CrFeRu2 (P4/mmm) by r²SCAN -> principal component of the electric field gradient at the ruthenium site -1.78 ×10²¹ V/m², Ru-site field-gradient asymmetry parameter 0.48, magnitude of e²qQ/h at the Ru site 19.8 MHz, highest NQR transition frequency for Ru 5.70 MHz
Na5AuCl4 (I4/mmm) by r2SCAN+rVV10 -> in-plane (ab) hole effective mass 0.45 m_0
Am2Bi (I4/mmm) by r2SCAN+rVV10 -> m(Bi) -0.15 Bohr magnetons
TlAgHg2Cl8 (P-1) by r2SCAN+rVV10 -> mercury 5d band centre (filled states only, valence band top at zero) -6.39 eV, Cl 3p orbital occupancy per atom 5.5, chlorine 3p band centre (filled states only, valence band top at zero) -2.77 eV
Ca2Pt2ZnIn3 (Cm) by r²SCAN -> elastic tensor component C11 93.1 GPa, elastic tensor component C12 57.2 GPa, elastic tensor component C13 45.1 GPa, elastic tensor component C22 104 GPa, elastic tensor component C23 79.1 GPa, elastic tensor component C33 95.5 GPa
AgCu2 (P-3m1), (11-20) slab, thickness t = 6.7 Å by SG4 -> work function Φ 4.20 eV
RbPt2S3 (R-3m), P on S's site by r2SCAN with HSE06 band edges -> N_unpaired (q = +1) 0.00, N_unpaired (q = 0) 1, N_unpaired (q = -1) 0.00
Na2CdGe2S6 (Cc) by vdW-DF3-opt2 -> lattice parameter a 7.241 Å, unit-cell edge length b 12.658 Å, length of lattice vector c 11.585 Å, beta 98.39 degrees
Rh2ZnSi (P4/mmm) by r²SCAN -> interband ε2 averaged over 800–2500 nm 19
FePtF6 (R-3) by r²SCAN -> lowest optical phonon frequency at Γ (imaginary shown as negative) -385.9 cm⁻¹
Fr2HgPo2 (C2/m) by r2SCAN+rVV10 -> mean atoms-in-molecules (AIM) charge on Fr 0.75 e, mean atoms-in-molecules (AIM) charge on Hg -0.09 e, mean atoms-in-molecules (AIM) charge on Po -0.71 e
ZrTi2Mn (Immm) by r²SCAN -> bare Drude plasma energy 3.76 eV, lowest of the three principal unscreened plasma energies 3.59 eV, lowest volume plasmon energy Ep 17.60 eV, solar-weighted absorptance of an optically thick sample 41 %, fraction of daylight transmitted by a 10-nm-thick film 14 %, width of the photon-energy range with hyperbolic dispersion 0.00 eV